First-principles data

r²SCAN+rVV10 gives HgIBr [Cmc21] a formation energy from the elements of -0.43 eV atom⁻¹.

r²SCAN+rVV10 predicts that α-rubidium azide [I4/mcm] has a formation energy from the elements of -0.25 eV atom⁻¹. In experiments on it, the formation enthalpy is -0.29 kJ/mol.

r²SCAN+rVV10 predicts that N2 S3 Sc4 [C2/m] has a formation energy from the elements of -2.19 eV atom⁻¹.

GGA-PBEsol predicts that Ac1 N5 Ni2 Th2 [Immm] has a formation energy from the elements of -1.07 eV atom⁻¹.

DFT-LDA predicts that Ru1 Th1 [Pm-3m] has a formation energy from the elements of -0.24 eV atom⁻¹. When Ru1 Th1 (orthorhombic, Cmcm) is measured, the formation enthalpy is -121.8 kJ/mol (298 K).

r²SCAN+rVV10 gives Au3 Li1 S2 [R-3m] a formation energy from the elements of -0.35 eV atom⁻¹.

WC predicts that FeSi [Pm-3m] has a formation energy from the elements of -0.56 eV atom⁻¹. In the lab, FeSi (P213) shows a formation enthalpy of -19 kcal/mol (298 K).

r²SCAN gives Heusler ScPd2In [Fm-3m] a formation energy from the elements of -0.88 eV atom⁻¹.

r²SCAN+rVV10 gives CuCl4 [P21/c] a formation energy from the elements of -0.52 eV atom⁻¹.

r²SCAN gives rhenium monosilicide (ReSi) [Pm-3m] a formation energy from the elements of -0.14 eV atom⁻¹. As measured, ReSi (P213) has a formation enthalpy of -52.7 kJ/mol (298 K).

r²SCAN predicts that zircon-type thulium vanadate has a formation energy from the elements of -3.33 eV atom⁻¹.

GGA-PBEsol predicts that ScGaN2 [R-3m] has a formation energy from the elements of -1.11 eV atom⁻¹.